Computed values

When Be₃SrO₄ [P6̄2c, hexagonal] is calculated with r2SCAN, the average Bader volume of Sr is 16.8 Å3, the average Bader volume of Be is 1.4 Å3 and the average Bader volume of O is 15.0 Å3.

We ran vdW-DF3-opt1 on SrCd₂Br₆ [P6̄2m, hexagonal] and found that its lowest optical-branch frequency at the BZ center (negative for an imaginary mode) is -85.82 cm-1.

We ran HSE06 on interstitial hydrogen in wurtzite MgTe and found that its ε(-/+) − Ev is 1.61 eV and its Ec − ε(-/+) is 1.76 eV.

We ran PET-OMat-S+D3(BJ) (machine-learned potential) on TiBr2I2 [Cmmm] and found that its mean atomic volume is 31 Å^3/atom.

When Au₂K₂Se₃S [Amm2, orthorhombic] is calculated with HSE06, the calculated band gap is 1.8 eV.

When SnCrGaO₆ [P4₂nm, tetragonal] is calculated with r2SCAN+U, the ħω_p is 0.23 eV, the rms electron group velocity at EF is 1.02 ×10⁵ m/s, the ρλ is 953 ×10⁻¹⁶ Ω m², the min. plasma freq. is 0.23 eV, the largest principal plasma frequency is 0.24 eV and the figure of merit ρλ along the optimal transport axis is 883 ×10⁻¹⁶ Ω m².

We ran r2SCAN+rVV10 on InB5P3Sb3 [P3m1] (remark: doubtful: it includes the strain energy of another functional's geometry) and found that its ΔEf is 0.1 eV atom⁻¹.

We ran r2SCAN on PdPtNi₄Mn₂ [Pmmm, orthorhombic] (biaxial ε∥ = +0.75%, (001) plane) and found that its longest Pd–X distance (X = first-shell neighbor) is 2.625 angstrom and its ε⊥ (normal to the (001) plane) is -0.820 %.